We ran r2SCAN+rVV10 on trigonal Ni3AgAs3 (space group P3m1) and found that its magnetic moment is 0.00 μB/formula unit.
We ran DFT-r2SCAN on SrRu2SiBi2 (space group P21/m) (remark: the magnetic order is undecided) and found that its total magnetic moment per formula unit is 0.00 μB.
We ran r2SCAN+U on rhombohedral CoFe2(PO4)3 (space group R-3c) and found that its net moment per formula unit is 0.00 μB.
When Ti5AuIn2 (space group I4/mmm) is calculated with DFT-r2SCAN, the magnetic moment is 0.00 μB per formula unit.
We ran DFT-PBEsol on Hf3MnPd12 (space group P4/mmm) (remark: another spin order may be lower) and found that its total magnetic moment is 4.32 μB per formula unit.
When tetragonal Nb3Co (space group P4/mmm) is calculated with AM05 (remark: another spin order may be lower), the total spin moment is 0.85 μB per formula unit.
When tetragonal Fe3Ni4Al (space group I4/mmm) is calculated with DFT-r2SCAN, the total magnetic moment per formula unit is 11.06 μB.
We ran DFT-PBEsol on CaYNi2Ga2 (space group P4mm) and found that its magnetic moment per formula unit is 0.00 μB.